Computed values

## Ag3PdGaO4 [P2/m]
r2SCAN meta-GGA results
total magnetic moment: 0.00 μB/formula unit

## Ni3As2 [Ibam]
r2SCAN meta-GGA results
total magnetic moment: 0.00 μB/formula unit